DFT results

Calculations on Cl [Cmce, No. 64] with r2SCAN+D3(BJ) yield a total energy with respect to the I-43m structure of -116.5 meV per atom.